Computed values

AgRuO4 (I41/a, #88) | r2SCAN | elastic modulus c11 94.0 GPa | elastic modulus c12 52.4 GPa | elastic modulus c13 43.2 GPa | elastic modulus c33 64.3 GPa | elastic modulus c44 15.4 GPa | elastic modulus c66 24.5 GPa
TaVRhPt (Pmmm, #47) | r2SCAN | elastic modulus c44 143 GPa | elastic modulus c55 185 GPa | elastic modulus c66 141 GPa